Calculated properties

At the r2SCAN level, L12 TiAl3 shows a volume of the conventional unit cell (4 atoms) of 61.80 Å³.